First-principles data

PET-MAD, by classical dynamics run on F7 Hf1 Lu1 (space group P42mc), element: F, temperature: 800, vacancies: 0 (remark: an upper limit) finished: log10 of F's tracer diffusion coefficient (or its upper limit) at 800 K in the perfect crystal, in dynamics under a universal potential = -5.93 cm²/s, log10 of F's ionic conductivity (or its upper limit) at 800 K in the perfect crystal, in dynamics under a universal potential = -1.15 S/cm